Calculated properties

SCAN run on LiLaRu2O6 in P4/mmm (remark: doubtful; another spin order may be lower) finished: magnetic moment per formula unit = 4.01 μB
DFT-r2SCAN run on tetragonal Co2NiAg in No. 99 (remark: another spin order may be lower) finished: magnetic moment per formula unit = 4.23 μB
DFT-r2SCAN run on rhombohedral CdInAsS in No. 160 finished: magnetic moment per formula unit = 0.00 μB
r²SCAN+rVV10 run on trigonal Na3Al7P8 in No. 164 finished: magnetic moment per formula unit = 0.00 μB
DFT-r2SCAN run on tetragonal Ti5Ga2Sn in No. 140 finished: magnetic moment per formula unit = 4.5 μB
DFT-r2SCAN run on K2PtTe in P63/mmc finished: magnetic moment per formula unit = 0.00 μB
DFT-r2SCAN run on NaFe4ScO8 in R3m finished: magnetic moment per formula unit = 0.00 μB
DFT-r2SCAN run on tetragonal Nb2In in No. 139 finished: magnetic moment per formula unit = 0.00 μB
DFT-r2SCAN run on trigonal Y4B in No. 162 (remark: the magnetic order is undecided) finished: magnetic moment per formula unit = 0.64 μB
DD-r²SCANH run on Ni2SiO4 in Fd-3m (remark: other calculations of this phase find no net moment) finished: magnetic moment per formula unit = 4.00 μB
DFT-r2SCAN run on tetragonal KPd6Se2 in No. 123 finished: magnetic moment per formula unit = 0.00 μB
DFT-HSE06 run on tetragonal Li2BaSrH6 in No. 123 finished: magnetic moment per formula unit = 0.00 μB